LaYCuSi3 (space group Fmmm) was studied in r2SCAN meta-GGA, where its colour CIELAB (L*) equals 74, its colour CIELAB (a*) equals 8, its colour CIELAB (b*) equals 3 and its colour CIELAB (C*) equals 9.
Pd6BiSe (space group #166) was studied in r2SCAN meta-GGA, where its colour CIELAB (L*) equals 78, its colour CIELAB (a*) equals 0.00, its colour CIELAB (b*) equals 3 and its colour CIELAB (C*) equals 3.
Hf2Ni2Sn (space group #65) was studied in r2SCAN meta-GGA, where its colour CIELAB (L*) equals 73, its colour CIELAB (a*) equals -1, its colour CIELAB (b*) equals -3 and its colour CIELAB (C*) equals 3.
Within r2SCAN meta-GGA, YCo3B2 (space group #191) is found to have a colour CIELAB (L*) of 77, a colour CIELAB (a*) of 0.00, a colour CIELAB (b*) of 5 and a colour CIELAB (C*) of 5.
V2Co2Rh (space group #127) was studied in r2SCAN meta-GGA, where its colour CIELAB (L*) equals 84, its colour CIELAB (a*) equals -1, its colour CIELAB (b*) equals -2 and its colour CIELAB (C*) equals 2.
WRhPt (space group #44) was studied in r2SCAN meta-GGA, where its colour CIELAB (L*) equals 82, its colour CIELAB (a*) equals 0.00, its colour CIELAB (b*) equals -2 and its colour CIELAB (C*) equals 2.
Within r2SCAN meta-GGA, HfTiAs2Te2 (space group Imm2) is found to have a colour CIELAB (L*) of 74, a colour CIELAB (a*) of 2, a colour CIELAB (b*) of -1 and a colour CIELAB (C*) of 2.
Ba3Zn9Ga2 (space group #71) was studied in r2SCAN meta-GGA, where its colour CIELAB (L*) equals 80, its colour CIELAB (a*) equals 0.00, its colour CIELAB (b*) equals 5 and its colour CIELAB (C*) equals 5.
Within r2SCAN meta-GGA, Cu5Zn4 (space group I4/mmm) is found to have a colour CIELAB (L*) of 84, a colour CIELAB (a*) of 20, a colour CIELAB (b*) of 10 and a colour CIELAB (C*) of 22.
Ca4Ag3Bi8 (space group #115) was studied in r2SCAN+rVV10, where its colour CIELAB (L*) equals 80, its colour CIELAB (a*) equals 12, its colour CIELAB (b*) equals 21 and its colour CIELAB (C*) equals 24.
SrMgPd2Si2 (space group #164) was studied in r2SCAN meta-GGA, where its colour CIELAB (L*) equals 82, its colour CIELAB (a*) equals -1, its colour CIELAB (b*) equals 34 and its colour CIELAB (C*) equals 34.
Pd3AgAu12 (space group #123) was studied in r2SCAN meta-GGA, where its colour CIELAB (L*) equals 80, its colour CIELAB (a*) equals 3, its colour CIELAB (b*) equals 1 and its colour CIELAB (C*) equals 3.
Within r2SCAN meta-GGA, AuIn2 (space group #12) is found to have a colour CIELAB (L*) of 89, a colour CIELAB (a*) of -1, a colour CIELAB (b*) of -2 and a colour CIELAB (C*) of 2.
Within r2SCAN meta-GGA, LaMg14Al (space group #38) is found to have a colour CIELAB (L*) of 93, a colour CIELAB (a*) of 0.00, a colour CIELAB (b*) of -1 and a colour CIELAB (C*) of 1.
Within r2SCAN meta-GGA, La2PtGe3 (space group #69) is found to have a colour CIELAB (L*) of 73, a colour CIELAB (a*) of 0.00, a colour CIELAB (b*) of 2 and a colour CIELAB (C*) of 2.
Within r2SCAN meta-GGA, TiIr4Zn3 (space group #139) is found to have a colour CIELAB (L*) of 77, a colour CIELAB (a*) of 0.00, a colour CIELAB (b*) of -2 and a colour CIELAB (C*) of 2.